First-principles data

Formula & Space group & Method & T_lum (film thickness 10 nm) [%] & Width of the hyperbolic region [eV] & Mean imaginary dielectric constant ε₂ due to interband transitions at wavelengths of 800 to 2500 nm \\
\hline
Cu3Te2Se & Imm2, no. 44 & r²SCAN & 85 & 0.02 & 16 \\